DFT results

r²SCAN gives FeNiRh4In2 in #123 an average volume per atom of 14.7 Å^3/atom. r²SCAN predicts that a neutral cobalt monovacancy (V_Co) in U2Co3Si in #194 (Co-rich) has an E_form of 2.02 eV. MACE-MPA-0 (machine-learned potential) predicts that Mn2Se3 in R-3 has an average volume per atom of 20.9 Å^3/atom. r²SCAN predicts that Nb2RhPd in #123 has an E_f of -0.37 eV/atom.